With MACE-MPA-0 (machine-learned potential), we obtain for IrRe3 in I4/mmm a cell volume V (Z = 2) of 118.5 Å³.
Calculations on ordered Sr0.5Ca0.5F2 in R-3m with PBEsol yield a unit cell volume (hexagonal axes, 18 atoms) of 262.3 Å³.
With HSE06, we obtain for Ag2BiF8Sb in I4/mmm a unit cell volume of 364.7 Å³ and a number of atoms in the cell of 24.
With PBE, we obtain for K4P2Zn in R-3m a unit cell volume (hexagonal axes, Z = 3) of 716.8 Å³.
Calculations on MgCd2HgO4 in Cmmm with SevenNet-l3i5 (machine-learned potential) yield a unit cell volume of 208.2 Å³, a number of formula units Z of 2 and a volume per atom of 13.01 Å³.
Calculations on Ag2Sn3 in P-3m1 with vdW-DF2 yield a unit cell volume of 145.6 Å³, a number of atoms in the cell of 5 and a volume per atom of 29.12 Å³.
With MACE-MPA-0 (machine-learned potential), we obtain for Cl4La3LuO4 in I4mm a volume of the unit cell of 457.4 Å³ and a number of formula units Z of 2.
With PBE, we obtain for Ni2Sc3Si3 in Cmcm a unit cell volume of 505.9 Å³ and a number of formula units Z of 4.
With PBEsol, we obtain for BrCaHO in P6_3mc a unit cell volume (8 atoms) of 134.7 Å³.
With LDA+U, we obtain for α-quartz SiO2 in P3221 a unit cell volume (9 atoms) of 104.5 Å³.
Calculations on gahnite (zinc aluminate) with SevenNet-0 (machine-learned potential) yield a volume of the conventional unit cell (Z = 8) of 546.9 Å³.
Calculations on cubic trisodium bismuthide with SevenNet-l3i5+D3(BJ) (machine-learned potential) yield a unit cell volume of 414.8 Å³, a number of formula units Z of 4 and a volume per atom of 25.93 Å³.
Calculations on La2Zn3Ag5 in C2 with r²SCAN yield a volume of the unit cell (Z = 2) of 428.4 Å³ and a volume per atom of 21.42 Å³.
With PBEsol, we obtain for BaPdSn2 in Pnma a unit cell volume of 415.9 Å³ and a number of atoms in the cell of 16.
With HSE06, we obtain for Ca2MnO3 in Immm a unit cell volume of 153.6 Å³ and a number of atoms in the cell of 12.
Calculations on GeSiO3 in P2/c with PBEsol yield a unit cell volume (Z = 12) of 848.1 Å³.
With r2SCAN+D3(BJ)-ATM, we obtain for Al2BaO6Zr in R32 a conventional cell volume (hexagonal axes, Z = 3) of 323.1 Å³.
Calculations on GaIn2SbTe6 in Pm with r2SCAN+rVV10 yield a volume of the unit cell (Z = 1) of 308.3 Å³.
Calculations on Ge4SnTe5 in R3m with r2SCAN+rVV10 yield a cell volume V (hexagonal axes) of 841.8 Å³, a number of formula units Z of 3 and a volume per atom of 28.06 Å³.
With r²SCAN, we obtain for ordered InAs0.5P0.5 in P-4m2 a volume of the unit cell (4 atoms) of 108.3 Å³.
Calculations on Co4GaMn3 in P4/mmm with PBEsol yield a unit-cell volume of 89.18 Å³ and a number of formula units Z of 1.
With PET-OMAD-S (machine-learned potential), we obtain for AuSbSn in P3m1 a cell volume V of 73.15 Å³ and a number of atoms in the cell of 3.
Calculations on NbTiS4 in Pmn21 with PBE yield a volume of the conventional unit cell (12 atoms) of 235.2 Å³.
Calculations on Ni3Ti in P6_3/mmc with r²SCAN yield a unit cell volume of 91.12 Å³ and a number of formula units Z of 2.